compound; symmetry; system; method; remark; result
Ag6 Ga3 Zn2; R-3m, #166; -; r²SCAN; -; "electrons per atom (filled shells, Ag 4d) 9.8; band centre from the Fermi level (filled shells, Ag 4d) -5.21 eV; electrons per atom (filled shells, Zn 3d) 10; band centre from the Fermi level (filled shells, Zn 3d) -7.76 eV; electrons per atom (filled shells, Ga 4s) 1.3; band centre from the Fermi level (filled shells, Ga 4s) -5.99 eV"
TiAl on a ZnTe(001) substrate; -; -; r2SCAN with HSE06 band edges; "this method failed a lab check: a barrier's change between two contacts on one III–V crystal; this method failed a lab check: a barrier's change between two nitrides or other such compounds on Si or Ge"; "electron barrier 1.30 eV; hole barrier 0.657 eV"
Ir1 Mg1 Rh6; Fm-3m, #225; Mössbauer signal from 193Ir nuclei; r²SCAN; -; "isomer shift against Ir metal (Ir) 0.90 mm/s; quadrupole splitting (Ir) 0.00 mm/s"
Ga6 Mn1 Tb2; Fm-3m, #225; -; r²SCAN; -; "electrons per atom (filled shells, Ga 4p) 2.1; band centre from the Fermi level (filled shells, Ga 4p) -3.34 eV"
Nb3B2; P4/mbm; dilute N solute on B's site; r²SCAN; -; "heat of solution at saturation 2.29 eV; change of volume -2.2 Å³ per solute atom"
NaLa(SeO4)2; P-1; -; r²SCAN; -; electron effective mass 0.65 m_e
CuAlO2(10-10) [P63/mmc] on an Ag2ZnSnS4(001) [I-42m] substrate; -; -; r2SCAN+rVV10 with HSE06 band edges; -; "valence offset (film less substrate) -1.34 eV; conduction offset (film less substrate) 0.842 eV"
perovskite LaScO3; -; vacant O site (Va_O), site 4c at 0.47 0.25 0.6; r2SCAN with HSE06 band edges; further charges may be stable; "zero phonon line (hole capture at charge +1) 3.19 eV; relaxation energy (hole capture at charge +1) 0.83 eV; mean phonon energy (hole capture at charge +1) 54 meV; lower bound on the Huang Rhys factor (hole capture at charge +1) 15.3; classical barrier to nonradiative capture (hole capture at charge +1) 1.67 eV; emission peak if radiative (hole capture at charge +1) 2.36 eV"
C8H19N2O2PS2; P-1, #2; -; r2SCAN+rVV10; -; "electron mass (at 5° from [10−1]) 5.1 m_e; electron mass (at 5° from the normal to the ac plane) 12 m_e; electron mass (at 15° from [101]) 21 m_e"
C7H11NO7; P21, #4; -; r2SCAN+rVV10; -; theoretical least direct gap 3.57 eV
Hf1 Pd5; Cmmm, #65; -; r²SCAN; -; density of states within about 0.2 eV of the Fermi level 0.351 states/eV per atom
Bi1 O6 Y3; R-3, #148; Zr substituting for Y (Zr_Y); r2SCAN, against HSE06's band edges; -; "defect's donor level, below the conduction-band bottom 1.23 eV; defect's acceptor level, above the valence-band top 2.61 eV; defect's deepest level, from the nearer band edge 1.23 eV"